Simulation summary

Rh7Al (Fm-3m) | GFN1-xTB (tight binding) | cell volume V: 432.4 Å³ | number of atoms in the cell: 32 | volume per atom: 13.51 Å³
NiCu5Al2 (R-3m, rhombohedral) | WC | cell volume V (hexagonal axes, 24 atoms): 285.4 Å³ | volume per atom: 11.89 Å³
Pt3PdBi8 (R-3, rhombohedral) | PBE | cell volume V (hexagonal axes, Z = 3): 952.6 Å³
Y12Co6Sn (Im-3) | r2SCAN | cell volume V: 920.4 Å³ | number of atoms in the cell: 38 | volume per atom: 24.22 Å³
Mg2GdLi (I4/mmm) | PBEsol+U | cell volume V: 191.8 Å³ | number of formula units Z: 2
Pd8NiPt (Cmmm, orthorhombic) | r2SCAN (remark: doubtful) | cell volume V: 292.4 Å³ | number of formula units Z: 2
CuCo3Os4O12 (Im-3, cubic) | r2SCAN | cell volume V: 410.8 Å³ | number of formula units Z: 2
In2PSb (P3m1) | vdW-DF-C09 | cell volume V: 121.9 Å³ | number of atoms in the cell: 4
Cs2PtHg (Cmcm, orthorhombic) | r2SCAN | cell volume V: 586.6 Å³ | number of atoms in the cell: 16
SbInSeTe2 (R3m, rhombohedral) | LDA | cell volume V (hexagonal axes): 420.2 Å³ | number of formula units Z: 3 | volume per atom: 28.01 Å³
PbSiGe2 (Cm, monoclinic) | PET-OMat-S (machine-learned potential) | cell volume V (24 atoms): 654.9 Å³
CsBiF6 (R-3) | r2SCAN | cell volume V (hexagonal axes, 24 atoms): 442.3 Å³ | volume per atom: 18.43 Å³
Pt3AgZn2 (P4/mmm, tetragonal) | GAM | cell volume V: 93.73 Å³ | number of formula units Z: 1
HfS2 (Pbcn) | PET-OMAD-S (machine-learned potential) | cell volume V: 255.3 Å³ | number of formula units Z: 4 | volume per atom: 21.28 Å³
TiGeO4 (I-4m2, tetragonal) | PBEsol | cell volume V: 132.4 Å³ | number of atoms in the cell: 12
AlGa2BN4 (Pm, monoclinic) | MACE-MPA-0 (machine-learned potential) | cell volume V: 78.70 Å³ | number of formula units Z: 1
vanadium(IV) sulfide (VS2) (Pnnm, orthorhombic) | PBEsol | cell volume V (Z = 2): 93.08 Å³
B5P2As2Sb (R3m) | r2SCAN | cell volume V (hexagonal axes, 30 atoms): 411.7 Å³
Cd2SnGeAs4 (Aem2, orthorhombic) | PBEsol | cell volume V: 850.4 Å³ | number of atoms in the cell: 32
Li2(NH3)2AsH (P1, triclinic) | vdW-DF3-opt2 | cell volume V (12 atoms): 125.3 Å³
HfTiNbSn (P4mm, tetragonal) | PET-OMAD-S (machine-learned potential) | cell volume V (Z = 1): 76.02 Å³
InB5P6 (Cm, monoclinic) | PET-OMat-S (machine-learned potential) | cell volume V: 331.0 Å³ | number of formula units Z: 2 | volume per atom: 13.79 Å³
Pd6AuAl2 (Fmmm, orthorhombic) | r2SCAN | cell volume V: 535.7 Å³ | number of formula units Z: 4
Hf3ZrSe8 (C2/m, monoclinic) | r2SCAN | cell volume V (24 atoms): 609.1 Å³ | volume per atom: 25.38 Å³
LaAlSi (I4_1md, tetragonal) | PBE | cell volume V (12 atoms): 274.5 Å³
Lu6WO12 (R-3, rhombohedral) | r2SCAN | cell volume V (hexagonal axes): 734.1 Å³ | number of formula units Z: 3 | volume per atom: 12.88 Å³
K2NbCl3Br3 (R3m, rhombohedral) | MACE-MPA-0 (machine-learned potential) | cell volume V (hexagonal axes, 27 atoms): 865.9 Å³
TaVN2 (Pmma, orthorhombic) | PBEsol | cell volume V (Z = 2): 76.69 Å³
Ba4Gd3Y5O15 (Pm, monoclinic) | r2SCAN | cell volume V (Z = 1): 445.0 Å³
AgGaO2 (Pna21) | PBEsol | cell volume V: 214.7 Å³ | number of atoms in the cell: 16 | volume per atom: 13.42 Å³
bismuth zinc titanate (Bi2ZnTiO6) (R3, rhombohedral) | HSE06 | cell volume V (hexagonal axes): 387.9 Å³ | number of atoms in the cell: 30
Rb2NbBr2I4 (C2/m) | r2SCAN | cell volume V: 708.3 Å³ | number of formula units Z: 2